SmMnB4 (space group Pbam) by PBE → unit cell volume 239.3 Å³, number of atoms in the cell 24
Ni6Zn2C (space group Fm-3m, no. 225) by LDA → unit cell volume 363.8 Å³, number of formula units Z 4, volume per atom 10.10 Å³
MgNiP2O7 (space group C2, no. 5) by r2SCAN+U → conventional cell volume 233.0 Å³, number of atoms in the cell 22
ZnMoO4 (space group P-1, no. 2) by LDA → conventional cell volume (Z = 6) 496.8 Å³
stishovite (SiO2) (space group P42/mnm) by AM05 → unit cell volume 47.22 Å³, number of atoms in the cell 6, volume per atom 7.870 Å³
Sc3CoGa3Ge2 (space group P-62m, no. 189) by SG4 → unit-cell volume (Z = 1) 147.1 Å³
AuCuIn (space group Cmcm) by SevenNet-l3i5 (machine-learned potential) → conventional cell volume 210.3 Å³, number of formula units Z 4
Ba(IO3)2 (space group R3, no. 146) by PBE → unit cell volume (hexagonal axes) 617.5 Å³, number of atoms in the cell 27, volume per atom 22.87 Å³
AgTe2O5 (space group C2/c) by rev-vdW-DF2 → cell volume 482.2 Å³, number of formula units Z 4
WCo3 (space group P4/mmm, no. 123) by MACE-MPA-0 (machine-learned potential) → unit cell volume 96.67 Å³, number of formula units Z 2, volume per atom 12.08 Å³
TiTaC (space group P3m1, no. 156) by PBE → unit cell volume (Z = 1) 40.57 Å³
CdHg4SeTe4 (space group R3m, no. 160) by HSE12s → unit cell volume (hexagonal axes) 1021 Å³, number of formula units Z 3
SrPt3Al2 (space group P6/mmm) by HISS → unit-cell volume (Z = 1) 108.3 Å³
Na2InGaS4 (space group I-4) by HSEsol → conventional cell volume 387.7 Å³, number of formula units Z 2
Ca6Bi3O (space group Cc, no. 9) by r2SCAN+rVV10 → cell volume (40 atoms) 1318 Å³, volume per atom 32.95 Å³
alpha-MnS (space group Fm-3m, no. 225) by SevenNet-l3i5 (machine-learned potential) (remark: not the ground state) → cell volume (8 atoms) 134.2 Å³
Pb2STe (space group P4/mmm, no. 123) by PBE → unit-cell volume (4 atoms) 126.5 Å³
Al2Si2O7 (space group C2/c, no. 15) by r2SCAN+rVV10 → volume of the unit cell (44 atoms) 458.5 Å³
Ta4Nb3 (space group R-3m, no. 166) by r2SCAN → unit cell volume (hexagonal axes, Z = 3) 378.5 Å³
NaTa3N5 (space group Cmcm, no. 63) by PBE → volume of the conventional unit cell 430.6 Å³, number of atoms in the cell 36, volume per atom 11.96 Å³
PdAl2 (space group Fm-3m, no. 225) by HSE06 → volume of the conventional unit cell (12 atoms) 205.7 Å³
YZrN2 (space group R-3m, no. 166) by r2SCAN → unit-cell volume (hexagonal axes) 157.9 Å³, number of atoms in the cell 12
InGa2AlO6 (space group Cm, no. 8) by SevenNet-0 (machine-learned potential) → unit cell volume 229.4 Å³, number of formula units Z 2
LiB2AsO6 (space group R-3, no. 148) by r2SCAN → volume of the conventional unit cell (hexagonal axes) 260.4 Å³, number of formula units Z 3
SnSe2 (space group I-42d, no. 122) by PBE → conventional cell volume (Z = 4) 411.5 Å³
Ru2CoSn (space group F-43m, no. 216) by PET-OMat-S (machine-learned potential) → cell volume V 239.4 Å³, number of formula units Z 4
B20-type MnGe by PBEsol → volume of the unit cell 102.6 Å³, number of formula units Z 4
FrCsAt2 (space group P4/mmm) by optB88-vdW → unit cell volume 206.8 Å³, number of atoms in the cell 4
In4GaNSb4 (space group R3m) by PET-MAD-S 1.6 (machine-learned potential) → cell volume (hexagonal axes, Z = 3) 886.7 Å³
Sb2Te3 (space group R-3m, no. 166) by r2SCAN+D4 → volume of the unit cell (hexagonal axes, Z = 3) 496.0 Å³
AlO(NO3) (space group P21/c, no. 14) by r2SCAN+rVV10 → unit cell volume (Z = 4) 270.5 Å³
LaPt4Al2 (space group I4/mmm, no. 139) by MACE-MPA-0 (machine-learned potential) → unit cell volume 249.4 Å³, number of atoms in the cell 14